First-principles data

garnet-type Ca3Ga2Ge3O12 | r2SCAN meta-GGA | ratio of bulk modulus to shear modulus 1.82 | longitudinal sound velocity 7.29 km s⁻¹ | transverse elastic wave velocity v_t 4.10 km s⁻¹ | Debye sound velocity v_D 4.56 km s⁻¹ | Debye temperature θ_D 602 K | theoretical minimum κ_L 1.7 W m⁻¹ K⁻¹ [measured: Debye temperature = 565 K (garnet, single crystal, from elastic constants, from measured elastic constants, Brillouin scattering)]
Ta4Ru5Rh (space group C2/m) | r2SCAN meta-GGA (remark: metallic, and in good metals electrons carry most of the heat) | ratio of bulk modulus to shear modulus 2.34 | longitudinal sound velocity 5.48 km s⁻¹ | transverse elastic wave velocity v_t 2.86 km s⁻¹ | Debye sound velocity v_D 3.20 km s⁻¹ | Debye temperature θ_D 383 K | theoretical minimum κ_L 1.0 W m⁻¹ K⁻¹
Rh3AuZn4 (space group Pmmm) | r2SCAN meta-GGA (remark: metallic, and in good metals electrons carry most of the heat) | ratio of bulk modulus to shear modulus 2.47 | longitudinal sound velocity 4.91 km s⁻¹ | transverse elastic wave velocity v_t 2.52 km s⁻¹ | Debye sound velocity v_D 2.82 km s⁻¹ | Debye temperature θ_D 350 K | theoretical minimum κ_L 0.96 W m⁻¹ K⁻¹
YAg2Zn3 (space group P6/mmm) | r2SCAN meta-GGA (remark: metallic, and in good metals electrons carry most of the heat) | ratio of bulk modulus to shear modulus 2.22 | longitudinal sound velocity 4.43 km s⁻¹ | transverse elastic wave velocity v_t 2.35 km s⁻¹ | Debye sound velocity v_D 2.63 km s⁻¹ | Debye temperature θ_D 299 K | theoretical minimum κ_L 0.74 W m⁻¹ K⁻¹